{"compound": "RbPbLu4Te4", "space_group": "P63/mmc", "method": "DFT (r2SCAN)", "net magnetic moment [μB/formula unit]": 0.00}